Task: estimate the r2SCAN + SOC result for Ag2SnTe3 (Cmc21) (remark: The undoped crystal's own electrons and holes change the coefficient by 10 μV/K or more up to 10¹⁸ per cm³ at 300 K, up to 10¹⁹ at 600 K and up to 10²⁰ at 900 K, and the second set's often at heavier doping and lower temperature too. Those values, of which some even have their sign reversed, hang on the gap, and on giving electrons and holes the same relaxation time. r2SCAN usually makes a gap too narrow. HSE06 gives these bands a gap of 0.38 eV).
Answer: S (undoped, 300 K) -135 μV/K, S (undoped, 600 K) -99 μV/K and S (undoped, 900 K) -46 μV/K

Task: estimate the r2SCAN meta-GGA result for hexagonal uranium copper germanide (UCuGe) (P-6m2, #187).
Answer: saturation magnetisation μ_0M_s 0.59 T and spin polarisation at the Fermi level 93 %

Task: estimate the r2SCAN meta-GGA result for Ni3Pd (I4/mmm).
Answer: shear modulus μ 80 GPa

Task: estimate the r2SCAN+rVV10 shifted to the HSE06 gap result for tetragonal cesium sodium mercury selenide (CsNaHgSe) (P4/nmm, #129).
Answer: refractive index for 589 nm light polarised normal to the c axis 2.36 and index of refraction for c-polarized light (589 nm) 2.31

Task: estimate the HSE06 hybrid DFT result for the (101) surface plane of tetragonal strontium aluminum molybdenum oxide (Sr2AlMoO6) (I4/mmm, #139) (top layer a half layer of Al, then SrO3, from the bulk band edges).
Answer: CBM depth below vacuum 3.29 eV

Task: estimate the r2SCAN+rVV10 with HSE06 band edges result for the V_Mg defect in orthorhombic ordered Mg0.5Cd0.5Te (Pmn21, #31) (remark: further charges may be stable).
Answer: number of unpaired electrons in the +2 charge state 0.00, number of unpaired electrons in the 0 charge state 0.00, number of unpaired electrons in the -1 charge state 1 and number of unpaired electrons in the -2 charge state 0.00

Q: What does rVV10 give for triclinic C18H10Cl2 (P-1, #2) (at a pressure of 2 GPa)?
A: The computed band gap E_g is 0.96 eV.

Q: What does r2SCAN+D3(BJ) give for monoclinic Ba2Sb2S5 (P21/c, #14)?
A: The orientationally averaged electronic relative permittivity ε_r,∞ is 6.750 and the directionally averaged long-wavelength refractive index is 2.598.